Simulation summary

## Mg14CuGa (P-6m2, no. 187)
DFT-r2SCAN results
reflectance at a wavelength of 450 nm: 88 %
reflectance at a wavelength of 550 nm: 89 %
reflectance at a wavelength of 633 nm: 88 %
reflectance at a wavelength of 650 nm: 88 %

## rhombohedral Zr3O (0001) on monoclinic Ta2O5 (100)
r2SCAN+rVV10 with HSE06 band edges results
remark: this method failed a lab check: a barrier's change between two metals on one substrate
Φ_Bn: 0.16 eV
Φ_Bp: 4.52 eV

## Y3MgRh3Zn2 (Amm2)
DFT-r2SCAN results
plasma frequency ω_p: 3.6 eV
Fermi velocity v_F (rms): 0.47 ×10⁶ m/s
spin-summed density of states at the Fermi energy: 0.44 per eV per atom
electron–phonon coupling constant λ: 0.37
λ_tr: 0.39
median phonon energy weighted by α_tr²F(ω)/ω: 12 meV

## C22H24N4O8 (P-1)
r2SCAN+rVV10 results
electron density-of-states effective mass: 4.7 mₑ
effective density of states at the conduction band edge at 300 K: 2.5e+20 per cm³
energy offset of the second conduction band from the first: 1.61 eV
effective mass (holes): 14 mₑ
density of states effective mass of holes: 10 mₑ
effective DOS N_v (T = 300 K): 8.5e+20 per cm³

## Ba2PuO5 (C2/c, no. 15)
DFT-r2SCAN results
convex hull distance ΔE_hull: 0.0 meV/atom
cohesive energy (E_coh): 5.73 eV per atom
crystallographic density D_x: 6.92 g cm⁻³
formation energy per atom including spin-orbit coupling: -3.102 eV per atom

## CdSb2O6 (P-31m, no. 162)
r2SCAN shifted to the HSE06 gap results
index of refraction at 589 nm for light polarized perpendicular to the c-axis: 1.96
RI at 589 nm (along c): 1.90

## film of PdSi on SiGe (100)
r2SCAN with HSE06 band edges results
Φ_Bn: 0.778 eV
Φ_Bp: 0.256 eV

## LiPdCrO4 (Imma, no. 74)
DFT-HSE06 results
calculated VBM–CBM gap: 2.31 eV

## glassy SiO2, Cr substitutional on Si (Cr_Si)
DFT-HSE06 results
remark: this method failed its lab check; a learned potential made the glass; HSE06 spreads holes too much in silica; often metastable
σ[ε(+2/+1)] over sites, level referenced to the VBM: 0.18 eV

## Mg4STe3 (R3m)
DFT-PBEsol results
calculated E_g (direct): 1.738 eV

## SrCuTe2Se4 (I-42m, no. 121)
r2SCAN+rVV10 results
width of the hyperbolic frequency range: 0.00 eV
mean imaginary dielectric constant ε₂ due to interband transitions at wavelengths of 800 to 2500 nm: 32

## AgZn7Al4 (P-3m1, no. 164)
DFT-r2SCAN results
density of states at the Fermi energy: 0.26 per eV per atom

## SrAgAuSn2 (I-4m2, no. 119)
DFT-r2SCAN results
imaginary part of the dielectric constant due to interband transitions at 0.5 eV: 20
imaginary part of the dielectric constant due to interband transitions at 0.75 eV: 17
imaginary part of the dielectric constant due to interband transitions at 1 eV: 10
imaginary part of the dielectric constant due to interband transitions at 1.25 eV: 9.3
imaginary part of the dielectric constant due to interband transitions at 1.5 eV: 7.7
imaginary part of the dielectric constant due to interband transitions at 2 eV: 12

## MoCr3B4 (Imm2)
DFT-r2SCAN results
elastic constant C44: 233 GPa
elastic constant C55: 229 GPa
elastic constant C66: 275 GPa

## NbPtSi (Pnma, no. 62), neutral missing Pt atom (v_Pt), Pt-rich limit
DFT-r2SCAN results
unrelaxed defect formation energy: 2.65 eV
total magnetic moment change ΔM: 0.0 μB

## wurtzite magnesia, calculated at 300 K
DFT-r2SCAN results
intragranular κ_lat along the a axis (grain size 100 nm): 53 W m-1 K-1
lattice thermal conductivity along the b axis within a single 100 nm grain: 53 W m-1 K-1
c-axis lattice thermal conductivity of a single 100 nm grain: 76 W m-1 K-1

## Ta3NbW2Ag2 (Pmm2, no. 25)
MS-B86bl results
average DOS within approximately ±0.2 eV of the Fermi level: 0.848 states/eV per atom

## CsTlTcCl6 (P-31c, no. 163)
r2SCAN+rVV10 results
convex hull distance ΔE_hull: 118 meV/atom
cohesive energy (E_coh): 3.36 eV per atom
crystallographic density D_x: 3.60 g cm⁻³
formation energy per atom including spin-orbit coupling: -1.376 eV per atom

## C20H10CoN12 (P-1, no. 2)
r2SCAN+rVV10 results
B/G ratio: 2.22
compressional wave velocity: 3.86 km s⁻¹
shear-wave speed c_s: 2.05 km s⁻¹
average sound speed v_avg: 2.29 km s⁻¹
Debye temperature θ_D: 303 K
minimum lattice thermal conductivity κ_min: 0.87 W m-1 K-1

## YVIr2Sb2 (Pmn21)
DFT-r2SCAN results
number of 5s electrons per antimony atom in filled states: 1.5
occupied Sb 5s band center relative to the valence band maximum: -10.09 eV
number of 5p electrons per antimony atom in filled states: 3.5
occupied Sb 5p band center relative to the valence band maximum: -3.58 eV

## CsMgInF6 (Imma, no. 74)
DFT-r2SCAN results
principal component of the electric field gradient at the cesium site: -1.77 ×10²¹ V/m²
Cs-site field-gradient asymmetry parameter: 0.02
absolute value of eQV_zz/h at the cesium nucleus: 0.147 MHz
highest nuclear quadrupole resonance frequency of cesium: 0.032 MHz
principal component of the electric field gradient at the magnesium site: -1.55 ×10²¹ V/m²
Mg-site field-gradient asymmetry parameter: 0.02

## Ba2PdGa3Ge4 (P-4m2, no. 115)
DFT-r2SCAN results
principal component of the electric field gradient at the barium site: -3.38 ×10²¹ V/m²
Ba-site field-gradient asymmetry parameter: 0.46
absolute value of eQV_zz/h at the barium nucleus: 19.3 MHz
highest nuclear quadrupole resonance frequency of barium: 9.96 MHz
principal component of the electric field gradient at the palladium site: -2.52 ×10²¹ V/m²
Pd-site field-gradient asymmetry parameter: 0.00

## Ga (010) on orthorhombic perovskite-type LaScO3 (100)
r2SCAN+rVV10 results
remark: this method failed a lab check: a work of adhesion's change between two substrates
interfacial work of separation: 1.12 J/m²
work of adhesion W_ad (at most 2γ_metal): 1.12 J/m²
wetting angle: 99 degrees

## GaTiSbO6 (P4_2nm, no. 102), calculated at 600 K
DFT-r2SCAN results
cubic anharmonicity of the forces at classical thermal amplitudes as a percentage of the harmonic term: 19
four-phonon percentage of the total scattering rate of heat-carrying phonons: 8
percent of lattice heat conduction due to interband phonon tunneling: 15

## Sr3AlBi3 (Cmce, no. 64)
r2SCAN+rVV10 results
minimum aluminum–bismuth bond distance d_min: 2.76 Å
minimum strontium–aluminum bond distance d_min: 3.31 Å
minimum strontium–bismuth bond distance d_min: 3.38 Å

## Sr2LaCu3O6 (Cmcm, no. 63)
DFT-r2SCAN results
compression modulus: 105 GPa

## C3H10N2O3 (P2_1/c, no. 14)
r2SCAN+rVV10 results
valence-band separation E_v1 − E_v2: 0.00 eV

## MgS2 (Pa-3, no. 205)
DFT-r2SCAN results
static dielectric constant: 8.6

## C6H2Cl2O4 (P2_1/c, no. 14), +2% biaxial strain parallel to (001), zero out-of-plane strain
rVV10 results
m_h* (harmonic average over directions): 3.084 mₑ
strain energy per atom: 1.488 meV/atom
average in-plane normal stress (+ tensile, − compressive): 0.870 GPa

## CsLiIrF6 (P312, no. 149)
DFT-r2SCAN results
magnetic moment: 0.11 μ_B/atom

## TaCo2Pd (P4/mmm, no. 123)
DFT-r2SCAN results
principal component of the electric field gradient at the tantalum site: 0.69 ×10²¹ V/m²
Ta-site field-gradient asymmetry parameter: 0.00
absolute value of eQV_zz/h at the tantalum nucleus: 52.8 MHz
highest nuclear quadrupole resonance frequency of tantalum: 11.3 MHz
principal component of the electric field gradient at the cobalt site: -0.57 ×10²¹ V/m²
Co-site field-gradient asymmetry parameter: 0.63

## Co2Ni3Al2 (C2/m), neutral O interstitial, 28-atom cell, from the pure elements
DFT-HSE06 results
remark: doubtful: it includes the strain energy of another functional's geometry
E_f: 0.00 eV